r2SCAN gives Hf2ZrPt4Sb4 [I-42m] a 5s orbital population per Sb atom (occupied states) of 1.6, a DOS-weighted average of E − E_VBM over occupied Sb 5s states of -9.74 eV, a 5p orbital population per Sb atom (occupied states) of 3.6 and a DOS-weighted average of E − E_VBM over occupied Sb 5p states of -3.22 eV.
r2SCAN+rVV10 gives Cs4Ag2BiSb [Amm2] a conduction-band effective mass of 0.47 mₑ.
HSE06 with spin–orbit coupling gives n-type carriers in CuGaCl4 [P-42c, tetragonal] a maximum power factor divided by relaxation time at room temperature of 2.8 ×10¹⁰ W/(m K² s), a maximum power factor divided by relaxation time at 600 K of 7.6 ×10¹⁰ W/(m K² s) and a maximum power factor divided by relaxation time at 900 K of 13 ×10¹⁰ W/(m K² s).
r2SCAN+rVV10 predicts that KTlCu2Br4 [I222] has an EFG tensor eigenvalue V_zz for K of 0.89 ×10²¹ V/m², an asymmetry parameter of the electric field gradient at K of 0.96, a magnitude of C_Q(K) of 1.30 MHz, a highest NQR transition frequency for K of 0.742 MHz, an EFG tensor eigenvalue V_zz for Tl of -3.55 ×10²¹ V/m² and an asymmetry parameter of the electric field gradient at Tl of 0.30.
HSE06 predicts that NOBr [P2_1/c, monoclinic] has a calculated smallest direct gap of 2.34 eV.
r2SCAN predicts that YNiSi3 [Cmmm, orthorhombic] has an electronic density of states at the Fermi level N(E_F) of 0.24 per eV per atom.
HSE06 predicts that Hf2CuSn [P4/mmm, tetragonal] has an atomic volume of 19.3 Å^3/atom.
r2SCAN+rVV10 gives C8H4CuN4NiS4 [P4_2/mmc, tetragonal] a magnitude of C_Q(S) of 28.4 MHz and a highest NQR transition frequency for S of 14.3 MHz.
PBEsol predicts that Ta3Mo3Ge2Si [P-62m, hexagonal] (remark: without LO-TO splitting) has a highest optical phonon frequency at Γ of 464 cm^-1.
r2SCAN gives Ta3AsSe3 [P6_3/m, hexagonal] (remark: metallic, and in good metals electrons carry most of the heat) a B/G of 1.80, a speed of longitudinal sound waves of 4.14 km s⁻¹, a transverse wave speed c_T of 2.34 km s⁻¹, a Debye velocity of 2.60 km s⁻¹, a Debye temperature θ_D of 279 K and a κ_ph,min of 0.64 W/m-K.
r2SCAN predicts that the YScCS(11-20) surface [R3m, rhombohedral] (8.9 Å film) has a ⟨d_NN⟩ of 2.335 Å, a film thickness t from the outermost nuclear positions of 7.665 Å and a separation of the closest pair of atoms of 2.174 Å.
r2SCAN gives MgZr2Nb [C2/m, monoclinic] a first-neighbor distance r(Zr–Nb) of 2.93 Å and a shortest Mg–Mg bond length of 3.03 Å.